First-principles data

crystal & symmetry & case & theory & remark & result \\
\hline
RuSi (110) covered by Fe (110) & - & - & r2SCAN+rVV10 & - & separation work 4.49 J m⁻²; work of adhesion (limited to the metal's work of cohesion) 4.49 J m⁻²; contact angle 54 °; interface spacing 1.99 Å \\
Ni$_{2}$Ir intermetallic & C2/m, no. 12 & - & DFT (r2SCAN) & - & elastic tensor component C$_{44}$ 123 GPa; elastic tensor component C$_{55}$ 74.3 GPa; elastic tensor component C$_{66}$ 97.6 GPa; elastic tensor component C$_{15}$ 16.2 GPa; elastic tensor component C$_{25}$ -14.1 GPa; elastic tensor component C$_{35}$ -4.4 GPa \\
cadmium mercury zinc sulfide (Cd$_{3}$HgZnS$_{5}$) & R3m, no. 160 & (11$\bar{2}$0) surface plane, 8.1 Å film & hybrid DFT (HSE06) & - & calculated E$_{gap}$ 2.4 eV \\
MnPtPd$_{2}$ intermetallic & P4/mmm, no. 123 & Co substituting for Mn, 1 in 8 & r2SCAN+rVV10 & doubtful: it includes the strain energy of another functional's geometry & substitution energy 1.5 eV \\
La3Au9In2 & Immm & - & DFT (r2SCAN) & - & V/N 22 A^3/atom \\
La$_{2}$In intermetallic & Cmcm, no. 63 & - & DFT (r2SCAN) & - & Im ε$_{inter}$ at ħω = 3 eV 10; Im ε$_{inter}$ at ħω = 5 eV 6.8 \\
Ni$_{6}$Co$_{2}$YLaB$_{2}$ & P6/mmm, no. 191 & double counting: fixed, kelvin: 600 & PBEsol+DMFT at 600 K with a fixed double counting & - & DMFT magnetic-ion character of the band-edge states (lesser of the two edge values, 0 if there is no gap or a broad band defines it) 0.00 % \\
titanium diphosphate & Pa$\bar{3}$, no. 205 & - & DFT (r2SCAN) & - & EFG tensor eigenvalue V$_{zz}$ for Ti 0.006 ×10²¹ V/m²; η$_{Q}$(Ti) 0.00; absolute value of eQV_zz/h at the titanium nucleus 0.037 MHz; frequency of the uppermost Ti NQR line 0.008 MHz; EFG tensor eigenvalue V$_{zz}$ for P 5.30 ×10²¹ V/m²; η$_{Q}$(P) 0.00 \\
Co$_{3}$Pt intermetallic & I4/mmm, no. 139 & - & DFT (r2SCAN) & - & density of states at the Fermi level 0.86 per eV per atom \\
magnesium cobalt iron oxide (MgCoFe$_{4}$O$_{8}$) & R3m, no. 160 & at 600 K & r2SCAN+U & - & frequency at 50% cumulative lattice thermal conductivity for 100 nm grains 91 cm^-1; frequency at 90% cumulative lattice thermal conductivity for 100 nm grains 243 cm^-1 \\
C$_{5}$H$_{8}$N$_{4}$O & P2$_{1}$/c, no. 14 & - & r2SCAN+rVV10 shifted to the HSE06 gap & - & long-wavelength refractive index 1.69; ε$_{∞}$ 2.85; real part of the complex refractive index at 589 nm 1.72; zero-frequency electronic birefringence Δn(0) 0.299; birefringence at 589 nm 0.322; constringence 32 \\
NaAcI4 & C2/m & - & r2SCAN+rVV10 & - & in-plane effective electron mass m*$_{e}$,∥ 0.72 m_0; conduction-band density-of-states effective mass 2.1 m_0; effective DOS N$_{c}$ (T = 300 K) 7.5e+19 cm^-3; energy offset of the second conduction band from the first 1.37 eV; hole mass 1.5 m_0; in-plane hole effective mass 3.4 m_0 \\